Calculated properties

| Crystal | Space group | Method | Enthalpy of formation [eV/atom] |
|---|---|---|---|
| ZrH2Se | #160 | r2SCAN meta-GGA | -0.92 |
| La4Zn3In5 | #6 | r2SCAN meta-GGA | -0.61 |
| Rb2Mo3Tc3Sb3Se3 | #174 | r²SCAN+rVV10 | -0.45 |
| Zr4CP3 | Pm-3m | r2SCAN meta-GGA | -1.23 |